Computed values

Calculations on the Mg-Nb-Ni compound MgNb2Ni3 (#123) with HISS yield a conventional cell volume (Z = 1) of 81.92 Å³ and a volume per atom of 13.65 Å³. Calculations on SiO2 (silicon(IV) oxide) (#198) with PET-OMat-S+D3(BJ) (machine-learned potential) yield a conventional cell volume of 346.8 Å³ and a number of formula units Z of 8. Calculations on MgPdTe (magnesium palladium telluride) (#62) with r²SCAN yield a conventional cell volume of 257.2 Å³ and a number of atoms in the cell of 12. With SevenNet-0 (machine-learned potential), we obtain for NaAlPb2O6 (R3) a conventional cell volume (hexagonal axes, 30 atoms) of 384.2 Å³. With r²SCAN, we obtain for MnCoP2 (manganese cobalt phosphide) (#26) a conventional cell volume of 93.44 Å³ and a number of formula units Z of 2. Calculations on the Ba-Ag-Mg compound Ba2AgMg (#38) with SevenNet-l3i5 (machine-learned potential) yield a conventional cell volume (8 atoms) of 344.0 Å³. Calculations on Be5Sc (P6/mmm) with r²SCAN yield a conventional cell volume of 62.45 Å³ and a number of formula units Z of 1. Calculations on the Ag-Sn compound Ag3Sn (#187) with r²SCAN yield a conventional cell volume of 78.20 Å³, a number of atoms in the cell of 4 and a volume per atom of 19.55 Å³.